Computed values

Within r2SCAN+U, NiNaK<sub>2</sub>F<sub>6</sub> (space group I4/mmm) is found to have a conventional cell volume of 271.8 Å³ and a number of atoms in the cell of 20. In2Al2SbAs3 (space group Cmmm) was studied in r2SCAN, where its volume of the unit cell (16 atoms) equals 352.8 Å³. Within OFR2, Fe3ZnC (space group Pm-3m) is found to have a unit cell volume (5 atoms) of 52.05 Å³. CuGeP<sub>2</sub> (space group I-42d) was studied in r2SCAN, where its unit cell volume (16 atoms) equals 296.9 Å³.